- Rb3Ag(SeO4)2 in P-3m1: r²SCAN energy above the ground-state hull 14 meV per atom, atomization energy per atom 3.63 eV per atom, calculated density 4.41 g/cm^3
- (10-10) SrCe2N3 surface in P6_3/mmc: r²SCAN vacuum work function 2.33 eV
- SrBi2O4 in C2/m: DSH computed minimum direct band gap 4.928 eV
- BaHf(BO3)2 in R-3c, holes: r2SCAN + spin-orbit coupling peak τ-scaled power factor σS²/τ at 300 K 8.8 ×10¹⁰ W/(m K² s), peak τ-scaled power factor σS²/τ at 600 K 19 ×10¹⁰ W/(m K² s), peak τ-scaled power factor σS²/τ at 900 K 26 ×10¹⁰ W/(m K² s)
- Ga2Hf5N3 in R-3m: the RPA on formation and cohesion (on r2SCAN's orbitals) RPA energy of formation ΔEf -1.25 eV per atom, E_coh (RPA) 6.40 eV per atom
- FeIr7 in Fm-3m, neutral Ir vacancy (site 1 of 3), 32-atom cell: HSE06 mean density of states in a window of roughly ±0.4 eV centred on EF 0.599 states/eV per atom, spin polarisation of the electronic states near the Fermi level 1.53 %, largest local magnetic moment (spin contribution) 3.720 Bohr magnetons
- TlVTeO6 in P312: r²SCAN hole eff. mass (ab plane) 1.3 m₀, c-axis hole effective mass 0.39 m₀
- YbV2O6 in C2/m: r2SCAN+U Drude plasma energy ħΩ_p 1.20 eV, square root of the mean-square Fermi velocity 1.13 ×10⁵ m/s, interconnect figure of merit ρλ 61.5 ×10⁻¹⁶ Ω m², smallest principal plasma frequency 0.07 eV, ħω_p (max) 2.08 eV, ρλ product along the best axis 21.0 ×10⁻¹⁶ Ω m²
- Ni6In2C in Fm-3m, neutral C vacancy, 36-atom cell: optB88-vdW mean density of states in a window of roughly ±0.4 eV centred on EF 0.503 states/eV per atom
- terbium arsenate (TbAsO4) in I4_1/amd: r²SCAN n(Tb 5d) per atom summed over filled states 1.1, occupied Tb 5d band center relative to the valence band maximum -2.70 eV, n(As 4s) per atom summed over filled states 0.5, occupied As 4s band center relative to the valence band maximum -7.83 eV, n(As 4p) per atom summed over filled states 1.2, occupied As 4p band center relative to the valence band maximum -4.34 eV
- CaZn in Cmcm: r²SCAN Drude plasma energy ħΩ_p 5.09 eV, square root of the mean-square Fermi velocity 5.85 ×10⁵ m/s, interconnect figure of merit ρλ 12.1 ×10⁻¹⁶ Ω m², smallest principal plasma frequency 3.75 eV, ħω_p (max) 6.22 eV, ρλ product along the best axis 8.21 ×10⁻¹⁶ Ω m²
- HfZr6Zn5 in Immm: r²SCAN closest Zr–Zn contact distance 2.84 angstrom, closest Hf–Zr contact distance 3.01 angstrom